First-principles data

Q: What does DFT (r2SCAN) give for AlIO<sub>6</sub>Pb [P312]?
A: The phonon contribution to the entropy (T = 50 K) is 18.9 J/(mol K), the phonon contribution to the entropy (T = 100 K) is 51.3 J/(mol K), the phonon contribution to the entropy (T = 200 K) is 115.2 J/(mol K), the phonon contribution to the entropy (T = 298 K) is 171.9 J/(mol K), the phonon contribution to the entropy (T = 600 K) is 301.5 J/(mol K) and the phonon contribution to the entropy (T = 1000 K) is 409.5 J/(mol K).

Q: What does r2SCAN+rVV10 give for MgAgSb (magnesium silver antimonide) [F-43m]?
A: The phonon contribution to the entropy (T = 50 K) is 19.2 J/(mol K), the phonon contribution to the entropy (T = 100 K) is 48.9 J/(mol K), the phonon contribution to the entropy (T = 200 K) is 92.4 J/(mol K), the phonon contribution to the entropy (T = 298 K) is 120.6 J/(mol K), the phonon contribution to the entropy (T = 600 K) is 171.9 J/(mol K) and the phonon contribution to the entropy (T = 1000 K) is 210.0 J/(mol K).

Q: What does r2SCAN+rVV10 give for Cl<sub>6</sub>Cs<sub>2</sub>NaTb [Fm-3m]?
A: The phonon contribution to the entropy (T = 50 K) is 96 J/(mol K), the phonon contribution to the entropy (T = 100 K) is 206 J/(mol K), the phonon contribution to the entropy (T = 200 K) is 352 J/(mol K), the phonon contribution to the entropy (T = 298 K) is 446 J/(mol K), the phonon contribution to the entropy (T = 600 K) is 617 J/(mol K) and the phonon contribution to the entropy (T = 1000 K) is 743 J/(mol K).

Task: estimate the r2SCAN+U result for GeMoO<sub>6</sub>Sc [P4<sub>2</sub>nm].
Answer: phonon contribution to the entropy (T = 50 K) 4.5 J/(mol K), phonon contribution to the entropy (T = 100 K) 25.2 J/(mol K), phonon contribution to the entropy (T = 200 K) 84.6 J/(mol K), phonon contribution to the entropy (T = 298 K) 142.2 J/(mol K), phonon contribution to the entropy (T = 600 K) 273.6 J/(mol K) and phonon contribution to the entropy (T = 1000 K) 382.5 J/(mol K)

Task: estimate the r2SCAN+rVV10 result for tetradymite-type Bi2Te2Se [R-3m].
Answer: phonon contribution to the entropy (T = 50 K) 51.0 J/(mol K), phonon contribution to the entropy (T = 100 K) 115.5 J/(mol K), phonon contribution to the entropy (T = 200 K) 195.0 J/(mol K), phonon contribution to the entropy (T = 298 K) 243.5 J/(mol K), phonon contribution to the entropy (T = 600 K) 330.0 J/(mol K) and phonon contribution to the entropy (T = 1000 K) 393.5 J/(mol K)

Q: What does DFT (r2SCAN) give for C15b AuBe<sub>5</sub>?
A: The phonon contribution to the entropy (T = 50 K) is 7.2 J/(mol K), the phonon contribution to the entropy (T = 100 K) is 23.4 J/(mol K), the phonon contribution to the entropy (T = 200 K) is 62.4 J/(mol K), the phonon contribution to the entropy (T = 298 K) is 100.2 J/(mol K), the phonon contribution to the entropy (T = 600 K) is 186.6 J/(mol K) and the phonon contribution to the entropy (T = 1000 K) is 259.2 J/(mol K).

Q: What does DFT (r2SCAN) give for CoP<sub>2</sub>W [P6<sub>3</sub>/mmc]?
A: The phonon contribution to the entropy (T = 50 K) is 4.8 J/(mol K), the phonon contribution to the entropy (T = 100 K) is 22.4 J/(mol K), the phonon contribution to the entropy (T = 200 K) is 62.0 J/(mol K), the phonon contribution to the entropy (T = 298 K) is 94.0 J/(mol K), the phonon contribution to the entropy (T = 600 K) is 158.4 J/(mol K) and the phonon contribution to the entropy (T = 1000 K) is 208.0 J/(mol K).

Task: estimate the DFT (r2SCAN) result for B<sub>20</sub>InNi<sub>21</sub> [Pm-3m].
Answer: phonon contribution to the entropy (T = 50 K) 46 J/(mol K), phonon contribution to the entropy (T = 100 K) 202 J/(mol K), phonon contribution to the entropy (T = 200 K) 529 J/(mol K), phonon contribution to the entropy (T = 298 K) 811 J/(mol K), phonon contribution to the entropy (T = 600 K) 1424 J/(mol K) and phonon contribution to the entropy (T = 1000 K) 1928 J/(mol K)

Q: What does DFT (r2SCAN) give for O<sub>4</sub>PtSn [I4<sub>1</sub>md]?
A: The phonon contribution to the entropy (T = 50 K) is 5.4 J/(mol K), the phonon contribution to the entropy (T = 100 K) is 25.2 J/(mol K), the phonon contribution to the entropy (T = 200 K) is 69.0 J/(mol K), the phonon contribution to the entropy (T = 298 K) is 107.4 J/(mol K), the phonon contribution to the entropy (T = 600 K) is 194.4 J/(mol K) and the phonon contribution to the entropy (T = 1000 K) is 265.8 J/(mol K).

Task: estimate the DFT (r2SCAN) result for LiNbO3-type O<sub>3</sub>PbZn.
Answer: phonon contribution to the entropy (T = 50 K) 9.5 J/(mol K), phonon contribution to the entropy (T = 100 K) 32.5 J/(mol K), phonon contribution to the entropy (T = 200 K) 78.5 J/(mol K), phonon contribution to the entropy (T = 298 K) 116.5 J/(mol K), phonon contribution to the entropy (T = 600 K) 194.5 J/(mol K) and phonon contribution to the entropy (T = 1000 K) 256.0 J/(mol K)

Task: estimate the DFT (r2SCAN) result for Ag2BeSnS4 [I-4].
Answer: phonon contribution to the entropy (T = 50 K) 46.4 J/(mol K), phonon contribution to the entropy (T = 100 K) 103.2 J/(mol K), phonon contribution to the entropy (T = 200 K) 195.2 J/(mol K), phonon contribution to the entropy (T = 298 K) 261.6 J/(mol K), phonon contribution to the entropy (T = 600 K) 392.0 J/(mol K) and phonon contribution to the entropy (T = 1000 K) 492.0 J/(mol K)

Q: What does r2SCAN+rVV10 give for BiSb<sub>3</sub>Te<sub>6</sub> [R3m]?
A: The phonon contribution to the entropy (T = 50 K) is 99 J/(mol K), the phonon contribution to the entropy (T = 100 K) is 229 J/(mol K), the phonon contribution to the entropy (T = 200 K) is 389 J/(mol K), the phonon contribution to the entropy (T = 298 K) is 486 J/(mol K), the phonon contribution to the entropy (T = 600 K) is 659 J/(mol K) and the phonon contribution to the entropy (T = 1000 K) is 786 J/(mol K).

Task: estimate the r2SCAN+U result for Ca<sub>2</sub>CoO<sub>6</sub>Sb [P2<sub>1</sub>/c].
Answer: phonon contribution to the entropy (T = 50 K) 7 J/(mol K), phonon contribution to the entropy (T = 100 K) 39 J/(mol K), phonon contribution to the entropy (T = 200 K) 120 J/(mol K), phonon contribution to the entropy (T = 298 K) 190 J/(mol K), phonon contribution to the entropy (T = 600 K) 342 J/(mol K) and phonon contribution to the entropy (T = 1000 K) 465 J/(mol K)

Task: estimate the r2SCAN+U result for CrHfNbO<sub>6</sub> [P4<sub>2</sub>nm].
Answer: phonon contribution to the entropy (T = 50 K) 9.0 J/(mol K), phonon contribution to the entropy (T = 100 K) 35.1 J/(mol K), phonon contribution to the entropy (T = 200 K) 99.9 J/(mol K), phonon contribution to the entropy (T = 298 K) 159.3 J/(mol K), phonon contribution to the entropy (T = 600 K) 292.5 J/(mol K) and phonon contribution to the entropy (T = 1000 K) 401.4 J/(mol K)

Task: estimate the DFT (r2SCAN) result for Al<sub>17</sub>Mg<sub>2</sub> [R-3m].
Answer: phonon contribution to the entropy (T = 50 K) 49 J/(mol K), phonon contribution to the entropy (T = 100 K) 167 J/(mol K), phonon contribution to the entropy (T = 200 K) 393 J/(mol K), phonon contribution to the entropy (T = 298 K) 559 J/(mol K), phonon contribution to the entropy (T = 600 K) 872 J/(mol K) and phonon contribution to the entropy (T = 1000 K) 1112 J/(mol K)

Q: What does DFT (r2SCAN) give for B<sub>6</sub>Ba<sub>6</sub>O<sub>18</sub>SrZr [R-3]?
A: The phonon contribution to the entropy (T = 50 K) is 70 J/(mol K), the phonon contribution to the entropy (T = 100 K) is 218 J/(mol K), the phonon contribution to the entropy (T = 200 K) is 483 J/(mol K), the phonon contribution to the entropy (T = 298 K) is 685 J/(mol K), the phonon contribution to the entropy (T = 600 K) is 1126 J/(mol K) and the phonon contribution to the entropy (T = 1000 K) is 1498 J/(mol K).

Task: estimate the r2SCAN+rVV10 result for RbSH [P21/m].
Answer: phonon contribution to the entropy (T = 50 K) 19.8 J/(mol K), phonon contribution to the entropy (T = 100 K) 45.6 J/(mol K), phonon contribution to the entropy (T = 200 K) 81.9 J/(mol K), phonon contribution to the entropy (T = 298 K) 105.9 J/(mol K), phonon contribution to the entropy (T = 600 K) 150.6 J/(mol K) and phonon contribution to the entropy (T = 1000 K) 185.1 J/(mol K)

Task: estimate the DFT (r2SCAN) result for LaO<sub>6</sub>RhSr<sub>3</sub> [R-3c].
Answer: phonon contribution to the entropy (T = 50 K) 19 J/(mol K), phonon contribution to the entropy (T = 100 K) 73 J/(mol K), phonon contribution to the entropy (T = 200 K) 182 J/(mol K), phonon contribution to the entropy (T = 298 K) 268 J/(mol K), phonon contribution to the entropy (T = 600 K) 443 J/(mol K) and phonon contribution to the entropy (T = 1000 K) 580 J/(mol K)

Task: estimate the DFT (r2SCAN) result for Ba2CuAuO4 [P4/mmm].
Answer: phonon contribution to the entropy (T = 50 K) 29.6 J/(mol K), phonon contribution to the entropy (T = 100 K) 84.8 J/(mol K), phonon contribution to the entropy (T = 200 K) 176.0 J/(mol K), phonon contribution to the entropy (T = 298 K) 242.4 J/(mol K), phonon contribution to the entropy (T = 600 K) 372.0 J/(mol K) and phonon contribution to the entropy (T = 1000 K) 472.0 J/(mol K)

Q: What does r2SCAN+rVV10 give for InGeSe [R-3m]?
A: The phonon contribution to the entropy (T = 50 K) is 17.4 J/(mol K), the phonon contribution to the entropy (T = 100 K) is 44.4 J/(mol K), the phonon contribution to the entropy (T = 200 K) is 85.5 J/(mol K), the phonon contribution to the entropy (T = 298 K) is 113.1 J/(mol K), the phonon contribution to the entropy (T = 600 K) is 164.1 J/(mol K) and the phonon contribution to the entropy (T = 1000 K) is 201.9 J/(mol K).

Q: What does DFT (r2SCAN) give for Cu<sub>7</sub>Si [Fm-3m]?
A: The phonon contribution to the entropy (T = 50 K) is 17.6 J/(mol K), the phonon contribution to the entropy (T = 100 K) is 74.4 J/(mol K), the phonon contribution to the entropy (T = 200 K) is 178.4 J/(mol K), the phonon contribution to the entropy (T = 298 K) is 250.4 J/(mol K), the phonon contribution to the entropy (T = 600 K) is 384.8 J/(mol K) and the phonon contribution to the entropy (T = 1000 K) is 485.6 J/(mol K).

Task: estimate the r2SCAN+rVV10 result for Cs<sub>2</sub>HgSe<sub>2</sub> [Pbam].
Answer: phonon contribution to the entropy (T = 50 K) 75.5 J/(mol K), phonon contribution to the entropy (T = 100 K) 143.5 J/(mol K), phonon contribution to the entropy (T = 200 K) 223.0 J/(mol K), phonon contribution to the entropy (T = 298 K) 271.0 J/(mol K), phonon contribution to the entropy (T = 600 K) 357.5 J/(mol K) and phonon contribution to the entropy (T = 1000 K) 421.0 J/(mol K)

Task: estimate the r2SCAN+U result for FeBO<sub>3</sub> (ferric borate) [Pnma].
Answer: phonon contribution to the entropy (T = 50 K) 1.5 J/(mol K), phonon contribution to the entropy (T = 100 K) 11.0 J/(mol K), phonon contribution to the entropy (T = 200 K) 39.5 J/(mol K), phonon contribution to the entropy (T = 298 K) 67.0 J/(mol K), phonon contribution to the entropy (T = 600 K) 132.0 J/(mol K) and phonon contribution to the entropy (T = 1000 K) 189.0 J/(mol K)

Q: What does r2SCAN+U give for AsCaCrO<sub>5</sub> [C2/c]?
A: The phonon contribution to the entropy (T = 50 K) is 6.4 J/(mol K), the phonon contribution to the entropy (T = 100 K) is 30.4 J/(mol K), the phonon contribution to the entropy (T = 200 K) is 89.6 J/(mol K), the phonon contribution to the entropy (T = 298 K) is 141.6 J/(mol K), the phonon contribution to the entropy (T = 600 K) is 257.6 J/(mol K) and the phonon contribution to the entropy (T = 1000 K) is 353.6 J/(mol K).